Calculated properties

| Crystal | Space group | Functional | Result |
|---|---|---|---|
| Hf4CS | R3m | r²SCAN | conventional cell volume (hexagonal axes, Z = 3) 318.2 Å³; volume per atom 17.68 Å³ |
| ZrTi4N5 | C2/m | GGA-PBEsol | conventional cell volume (20 atoms) 196.6 Å³ |
| Y<sub>2</sub>GeSe<sub>4</sub> | Fd-3m, No. 227 | r2SCAN+rVV10 | conventional cell volume 1606 Å³; number of formula units Z 8 |
| MgZnSeS | R3m, No. 160 | HSE | conventional cell volume (hexagonal axes) 275.9 Å³; number of formula units Z 3; volume per atom 22.99 Å³ |